First-principles data

When SrLa2WO7 [P21/c] is calculated with r²SCAN with the gap of HSE06, with independent particles, the highest principal long-wave refractive index is 2.10 and the energy of the single oscillator that stands for its dispersion is 8.6 eV.